{"formula": "triclinic Ba3Mn3N5", "sg": "P-1, #2", "xc": "r2SCAN meta-GGA", "E_f [eV atom⁻¹]": -0.71}
{"formula": "wurtzite-derived MgGeN2", "case": "Li substitutional on Mg", "xc": "r2SCAN with HSE06 band edges", "remark": "further charges may be stable", "0–0 transition energy for electron capture starting from charge state 0 [eV]": 3.11, "Franck–Condon relaxation energy on electron trapping by the 0 charge state [eV]": 0.74, "mean phonon energy ħω for electron capture at q = 0 [meV]": 60, "lower bound on the Huang–Rhys factor S for electron capture in charge state 0": 12.3, "classical activation energy for non-radiative electron capture by a centre of charge 0 [eV]": 1.90, "luminescence peak if a centre of charge 0 captures an electron radiatively [eV]": 2.37}